Calculated properties

Al1 In1 Rh2 in No. 123 was studied in r²SCAN, where its total magnetic moment equals 0.00 μB per formula unit.
Within r²SCAN, B4 Rh6 Y1 in No. 187 is found to have a total magnetic moment per formula unit of 0.00 μB.
Ag5 La2 Mg5 in No. 47 was studied in r²SCAN, where its net moment equals 0.00 μB/formula unit.
Within r²SCAN, KLiCd3O4 in Cm is found to have a magnetic moment per formula unit of 0.00 μB.
Within r²SCAN, AlTaO4 in P21/c is found to have a magnetic moment of 0.00 μB per formula unit.
Cu3 La1 Si2 in No. 12 was studied in r²SCAN, where its total magnetic moment equals 0.00 μB/formula unit.
Within GGA-PBEsol, ScGeO in P4/nmm is found to have a total spin moment of 0.00 μB per formula unit.
Within GGA-PBE, NaCl-type neodymium monotelluride (remark: other calculations of this phase find no net moment) is found to have a magnetic moment of 3.74 μB/formula unit.
Li2 Mo1 O5 Y2 in No. 2 was studied in r2SCAN+U, where its M_tot per f.u. equals 0.00 μ_B.
Ba2GaN2 in I4/mmm was studied in optB86b-vdW, where its magnetic moment per formula unit equals 0.00 μB.
Within r2SCAN+rVV10, CeCl₃·7H₂O in No. 2 is found to have a M_tot per f.u. of 1.0 μ_B.
Sb1 Sc4 Te3 in No. 194 was studied in r2SCAN+D4, where its total magnetic moment equals 0.00 μB per formula unit.
L10 ZrHg in No. 123 was studied in GGA-PBEsol, where its magnetic moment equals 0.00 μB/formula unit.
Within r²SCAN, Au1 Bi2 La3 Tm3 in No. 189 (remark: 4f moments left out; the magnetic order is undecided) is found to have a total spin moment of 0.00 μB per formula unit.
Al3 Pd2 Y1 in No. 191 was studied in r²SCAN, where its magnetic moment equals 0.00 μB per formula unit.
holmium(III) telluride in No. 70 was studied in r2SCAN+rVV10 (remark: 4f moments left out), where its total magnetic moment equals 0.00 μB per formula unit.
Within r2SCAN+rVV10, O4 Sn1 Zr1 in No. 88 is found to have a total magnetic moment per formula unit of 0.00 μB.
Co2 Fe2 Mn1 Ni7 in No. 115 was studied in MS2 (remark: another spin order may be lower), where its M_tot per f.u. equals 16.91 μ_B.
Al1 Li1 Mg2 S4 in No. 65 was studied in r²SCAN, where its total magnetic moment per formula unit equals 0.00 μB.
Fe2CoPd5 in P4/mmm was studied in GGA-PBE (remark: another spin order may be lower), where its total magnetic moment equals 9.78 μB per formula unit.
Within GGA-PBE, PbBi2O4 in C2/c is found to have a total magnetization of 0.00 μB per formula unit.
Within r²SCAN, Ga3Pu(BO3)4 in C2 is found to have a total magnetic moment per formula unit of 5.0 μB.
Within HSEsol, Ga1 Ge1 Li1 S4 in No. 82 is found to have a total spin moment per formula unit of 0.00 μB.
Within GGA-PBE, C1 N2 Ta2 Ti1 in No. 187 (remark: another spin order may be lower) is found to have a total magnetic moment per formula unit of 0.84 μB.